Calculated properties

When Ga4SnO8 (space group C2/m) is calculated with DD-RSH-CAM with spin-orbit coupling, the theoretical excess of the smallest direct bandgap over the fundamental bandgap at the DD-RSH-CAM level is 0.05 eV. We ran DD-RSH-CAM with spin-orbit coupling on Lu2BiO3Cl3 (space group P21/m) and found that its theoretical excess of the smallest direct bandgap over the fundamental bandgap at the DD-RSH-CAM level is 0.01 eV.